formula & space group & case & method & remark & result & observed \\
\hline
Hf$_6$FeP$_2$ & #189 & - & r2SCAN meta-GGA & - & E above hull 85 meV atom⁻¹; cohesive energy E$_c$ 6.23 eV per atom; N(E$_F$) 0.63 per eV per atom; band value of the electronic specific heat coefficient 13.41 mJ/(mol K²); mass density 12.23 g cm⁻³; energy of formation including the spin-orbit interaction -0.718 eV per atom & - \\
MnNb & #221 & - & DFT-LDA & - & mean linear thermal expansivity at room temperature 6.024 ×10⁻⁶ K⁻¹; mode-averaged Grüneisen parameter at room temperature 1.657; C$_p$ at room temperature 46.58 J/(mol K); entropy at 298.15 K 53.78 J/(mol K) & - \\
CaNi2Ga9 & P6/mmm & - & r2SCAN meta-GGA & - & E above hull 93 meV atom⁻¹; cohesive energy E$_c$ 3.35 eV per atom; N(E$_F$) 0.36 per eV per atom; band value of the electronic specific heat coefficient 10.2 mJ/(mol K²); mass density 6.35 g cm⁻³ & - \\
Zr$_5$Mn & #65 & - & r2SCAN meta-GGA & - & E above hull 114 meV atom⁻¹; cohesive energy E$_c$ 5.21 eV per atom; N(E$_F$) 0.60 per eV per atom; band value of the electronic specific heat coefficient 8.52 mJ/(mol K²); mass density 6.72 g cm⁻³ & - \\
CaY$_2$Mg$_3$ & #123 & - & r2SCAN meta-GGA & - & E above hull 7 meV atom⁻¹; cohesive energy E$_c$ 2.68 eV per atom; N(E$_F$) 0.88 per eV per atom; band value of the electronic specific heat coefficient 12.48 mJ/(mol K²); mass density 2.79 g cm⁻³ & - \\
La$_2$Ni$_2$FeRuAl$_4$ & #115 & - & PBEsol+DMFT & - & electronic specific-heat coefficient γ 44.01 mJ/(mol K²) & - \\
LaNiPdZn & #160 & - & r2SCAN meta-GGA & - & E above hull 48 meV atom⁻¹; cohesive energy E$_c$ 4.08 eV per atom; N(E$_F$) 0.49 per eV per atom; band value of the electronic specific heat coefficient 4.60 mJ/(mol K²); mass density 7.95 g cm⁻³ & - \\
Ni3Al2Si & P4/mmm & - & PBEsol+DMFT & - & electronic specific-heat coefficient γ 4.770 mJ/(mol K²) & - \\
V$_6$FeCo & #200 & - & r2SCAN meta-GGA & - & E above hull 4 meV atom⁻¹; cohesive energy E$_c$ 4.80 eV per atom; N(E$_F$) 0.66 per eV per atom; band value of the electronic specific heat coefficient 12.48 mJ/(mol K²); mass density 7.05 g cm⁻³ & - \\
Fe4Ni5Rh4 & I4/m & - & r2SCAN meta-GGA & - & E above hull 54 meV atom⁻¹; cohesive energy E$_c$ 5.00 eV per atom; N(E$_F$) 0.51 per eV per atom; band value of the electronic specific heat coefficient 15.6 mJ/(mol K²); mass density 9.70 g cm⁻³ & - \\
VWAsP & #31 & (010) face, 11.4 Å film & PBEsol+DMFT & - & electronic specific-heat coefficient γ 5.948 mJ/(mol K²) & - \\
CaAgZn$_3$ & #107 & - & r2SCAN meta-GGA & - & E above hull 55 meV atom⁻¹; cohesive energy E$_c$ 2.08 eV per atom; N(E$_F$) 0.49 per eV per atom; band value of the electronic specific heat coefficient 5.75 mJ/(mol K²); mass density 5.88 g cm⁻³ & - \\
gold(III) phosphate (AuPO4) & #15 & - & r2SCAN meta-GGA & - & phonon entropy at 50 K 12.0 J/(mol K); phonon entropy at 100 K 31.8 J/(mol K); phonon entropy at 200 K 71.4 J/(mol K); phonon entropy at 298 K 105.6 J/(mol K); phonon entropy at 600 K 186.0 J/(mol K); phonon entropy at 1000 K 255.6 J/(mol K) & - \\
CaMgCu$_4$ & #216 & - & r2SCAN meta-GGA & - & E above hull 0.0 meV atom⁻¹; cohesive energy E$_c$ 3.35 eV per atom; N(E$_F$) 0.55 per eV per atom; band value of the electronic specific heat coefficient 7.74 mJ/(mol K²); mass density 5.70 g cm⁻³ & - \\
La$_6$Si$_2$AsI$_3$ & #12 & - & r²SCAN+rVV10 & - & E above hull 0.0 meV atom⁻¹; cohesive energy E$_c$ 4.89 eV per atom; N(E$_F$) 0.47 per eV per atom; band value of the electronic specific heat coefficient 13.4 mJ/(mol K²); mass density 5.71 g cm⁻³; energy of formation including the spin-orbit interaction -1.347 eV per atom & - \\
Hf$_3$Zn$_4$Al$_2$ & #12 & - & r2SCAN meta-GGA & - & E above hull 11 meV atom⁻¹; cohesive energy E$_c$ 3.95 eV per atom; N(E$_F$) 0.37 per eV per atom; band value of the electronic specific heat coefficient 7.92 mJ/(mol K²); mass density 9.36 g cm⁻³; energy of formation including the spin-orbit interaction -0.374 eV per atom & - \\
HfTi$_3$O$_8$ & #2 & - & r2SCAN meta-GGA & - & constant-volume heat capacity at 50 K 20 J/(mol K); constant-volume heat capacity at 100 K 72 J/(mol K); constant-volume heat capacity at 200 K 164 J/(mol K); constant-volume heat capacity at 298 K 218 J/(mol K); constant-volume heat capacity at 600 K 274 J/(mol K); constant-volume heat capacity at 1000 K 289 J/(mol K) & - \\
Zr$_2$PSe$_2$ & #166 & - & r²SCAN+rVV10 & - & E above hull 5 meV atom⁻¹; cohesive energy E$_c$ 5.75 eV per atom; N(E$_F$) 0.30 per eV per atom; band value of the electronic specific heat coefficient 3.55 mJ/(mol K²); mass density 5.50 g cm⁻³ & - \\
Pt$_8$Al$_2$Si & #12 & - & r2SCAN meta-GGA & - & E above hull 68 meV atom⁻¹; cohesive energy E$_c$ 5.89 eV per atom; N(E$_F$) 0.37 per eV per atom; band value of the electronic specific heat coefficient 9.7 mJ/(mol K²); mass density 16.37 g cm⁻³; energy of formation including the spin-orbit interaction -0.641 eV per atom & - \\
NiAg$_2$Cu$_2$Al$_5$ & #8 & - & PBEsol+DMFT & - & electronic specific-heat coefficient γ 5.74 mJ/(mol K²) & - \\
BiInS$_2$ & #15 & - & r²SCAN+rVV10 & - & E above hull 43 meV atom⁻¹; cohesive energy E$_c$ 3.38 eV per atom; N(E$_F$) 0.14 per eV per atom; band value of the electronic specific heat coefficient 1.28 mJ/(mol K²); mass density 6.45 g cm⁻³; energy of formation including the spin-orbit interaction -0.524 eV per atom & - \\
Y$_{12}$Fe$_6$Zn & #204 & - & r2SCAN meta-GGA & - & E above hull 111 meV atom⁻¹; cohesive energy E$_c$ 4.09 eV per atom; N(E$_F$) 0.82 per eV per atom; band value of the electronic specific heat coefficient 36.7 mJ/(mol K²); mass density 5.20 g cm⁻³ & - \\
TiFeNiAl & #216 & - & r2SCAN meta-GGA & - & E above hull 0.0 meV atom⁻¹; cohesive energy E$_c$ 4.88 eV per atom; N(E$_F$) 0.41 per eV per atom; band value of the electronic specific heat coefficient 3.84 mJ/(mol K²); mass density 6.29 g cm⁻³ & - \\
EuCo$_2$As$_2$ & #139 & - & r2SCAN meta-GGA & - & E above hull 0.0 meV atom⁻¹; cohesive energy E$_c$ 4.13 eV per atom; N(E$_F$) 0.52 per eV per atom; band value of the electronic specific heat coefficient 6.10 mJ/(mol K²); mass density 8.29 g cm⁻³ & - \\
TaCoTe2 & P21/c & - & PBEsol+DMFT & - & electronic specific-heat coefficient γ 6.780 mJ/(mol K²) & - \\
K$_2$Mg$_3$AcF$_{12}$ & #166 & - & r2SCAN meta-GGA & - & E above hull 100 meV atom⁻¹; cohesive energy E$_c$ 4.71 eV per atom; N(E$_F$) 0.60 per eV per atom; band value of the electronic specific heat coefficient 25.4 mJ/(mol K²); mass density 3.88 g cm⁻³; energy of formation including the spin-orbit interaction -3.545 eV per atom & - \\
FeTiSbO$_6$ & #102 & - & r²SCAN+U & - & phonon entropy at 50 K 4.5 J/(mol K); phonon entropy at 100 K 27.0 J/(mol K); phonon entropy at 200 K 88.2 J/(mol K); phonon entropy at 298 K 146.7 J/(mol K); phonon entropy at 600 K 278.1 J/(mol K); phonon entropy at 1000 K 387.0 J/(mol K) & - \\
CsPt9CuSiAs2 & Amm2 & - & a learned potential, harmonic, on a structure that the potential relaxed and DFT didn't & - & edge ratio ν$_{high}$/ν$_{low}$ of the lowest-lying vibrational band gap predicted by an ML potential (1 for a gapless spectrum) 1.03; zero-point energy from a machine-learned potential 26.5 meV atom⁻¹; vibrational contribution to the entropy at T = 298 K (ML potential) 540 J/(mol K) & - \\
TeS & #1 & - & r²SCAN+rVV10 & - & constant-volume heat capacity at 50 K 20.6 J/(mol K); constant-volume heat capacity at 100 K 33.8 J/(mol K); constant-volume heat capacity at 200 K 43.8 J/(mol K); constant-volume heat capacity at 298 K 46.8 J/(mol K); constant-volume heat capacity at 600 K 49.0 J/(mol K); constant-volume heat capacity at 1000 K 49.6 J/(mol K) & - \\
Na$_3$Ca$_3$AlSb$_4$ & #186 & - & r²SCAN+rVV10 & - & constant-volume heat capacity at 50 K 110 J/(mol K); constant-volume heat capacity at 100 K 197 J/(mol K); constant-volume heat capacity at 200 K 249 J/(mol K); constant-volume heat capacity at 298 K 262 J/(mol K); constant-volume heat capacity at 600 K 272 J/(mol K); constant-volume heat capacity at 1000 K 273 J/(mol K) & - \\
Ge$_{45}$Te$_{55}$ glass (at.%) & - & - & r²SCAN+rVV10 & a learned potential made the glass & phonon entropy S$_{ph}$ (T = 300 K) 5.56 k_B per atom; zero-point energy 20.4 meV atom⁻¹ & - \\
ScFeSi2 & Cmce & - & r2SCAN meta-GGA & - & E above hull 32 meV atom⁻¹; cohesive energy E$_c$ 5.08 eV per atom; N(E$_F$) 0.40 per eV per atom; band value of the electronic specific heat coefficient 3.72 mJ/(mol K²); mass density 4.63 g cm⁻³ & density = 4.52 g/cm³ (X-ray density, X-ray diffraction) \\